At the r²SCAN+rVV10 level, Pd3Ru2Sb5 (No. 139) shows a net magnetic moment of 0.0 μB per atom.

At the DFT (r2SCAN) level, PdNiSc3 (No. 11) shows an absorption of a small sphere in water (400 to 700 nm) of 19 μm²/μm³ and an absorption of a small sphere in water (700 to 1350 nm) of 6.4 μm²/μm³.

At the DFT (r2SCAN) level, a Sn3Ti5(0001) slab (No. 193) shows a work function of 3.6 eV.

According to DFT (r2SCAN), Nb2ZrB4 (No. 71) has a volume of 11 Å³ per atom.

At the DFT (r2SCAN) level, Nb4LiO6 (No. 47) shows a permittivity at 633 nm (ε1) of 6.7 and a permittivity at 633 nm (ε2) of 13.

According to MS2, Nb has an isotropic shear modulus of 25.1 GPa, an isotropic Young's modulus of 71.8 GPa, an isotropic Poisson's ratio of 0.433, an elastic constant C11 of 256 GPa, an elastic constant C12 of 141 GPa and an elastic constant C13 of 141 GPa. Measurements on Nb (Im-3m) find a shear modulus of 37.5 GPa (bcc), a Young's modulus of 110 GPa (bcc), a Poisson's ratio of 0.38, a C11 of 247.4 GPa (bcc, single crystal, ultrasonic) and a C12 of 134 GPa (single crystal, 298 K, adiabatic).

At the hybrid DFT (HSE06) level, Be2BaCs2F8 (No. 166) shows a theoretical least direct gap of 9.49 eV and a theoretical band gap with spin-orbit coupling of 9.44 eV.

According to DFT (r2SCAN), Ta2SrO6 (No. 62) has a rms displacement at 298 K (O, a) of 0.079 Å, a rms displacement at 298 K (O, b) of 0.074 Å and a rms displacement at 298 K (O, c) of 0.078 Å.

According to DFT (r2SCAN), TiTaP3O12 (No. 161) has a cohesive energy with spin-orbit coupling of 6.07 eV/atom.

At the DFT (r2SCAN) level, SnAl3Ca4 (No. 25) shows a unscreened plasma energy of free electrons of 2.96 eV, a least unscreened plasma energy over polarisations of 1.85 eV, a lowest plasmon of 11.60 eV, a plasmonic quality −ε1/ε2 at 633 nm of 0.20, a sunlight absorbed by an opaque piece of 50 % and a daylight through a 10 nm film of 36 %.

According to hybrid DFT (HSE06), MgBa3O4 (No. 221) has a mean electron effective mass of 0.30 electron masses.

According to r²SCAN+SOC, Ni3RhIr (P-1) has a magnetic anisotropy constant of 8.96 MJ/m³, a magnetic anisotropy energy of 0.68 meV per magnetic atom, a magnetic anisotropy field of 32 T, a magnetic hardness parameter of 4.79, a bound on the energy product of 98 kJ/m³ and a spin magnetisation of 0.70 T.